{"compound": "D03 Fe3Co", "method": "r2SCAN, Reuss's bound at 300 K", "BR (300 K, r2SCAN) [GPa]": 186.1}
{"compound": "MgRu2P", "space_group": "Cmcm", "method": "r2SCAN, Reuss's bound at 300 K", "BR (300 K, r2SCAN) [GPa]": 145.9}
{"compound": "ordered TiSn0.25Si0.75", "space_group": "P21/m, #11", "method": "r2SCAN, Reuss's bound at 300 K", "BR (300 K, r2SCAN) [GPa]": 128.8}